With PBEsol, we obtain for monoclinic Zr₂LaNaO₆ in C2/c a volume of the conventional unit cell of 671.5 Å³ and a number of formula units Z of 4.
Calculations on gallium nitride with SCAN yield a volume of the conventional unit cell (Z = 2) of 46.77 Å³.
With SevenNet-0 (machine-learned potential), we obtain for tetragonal SnSr₄P in P4/mmm a volume of the conventional unit cell (6 atoms) of 228.8 Å³.
With r2SCAN, we obtain for monoclinic Co₄Pr₂Ra₆O₁₅ in Cc a volume of the conventional unit cell of 1799 Å³, a number of atoms in the cell of 108 and a volume per atom of 16.66 Å³.